EuGeOsSi (#11)
functional: HSE06
calculated band gap: 0.00 eV